First-principles data

Q: What does PBEsol give for InSb (P2_1/m)?
A: The mean distance d_avg of the 12 nearest atoms from the Sb site is 3.498 angstrom.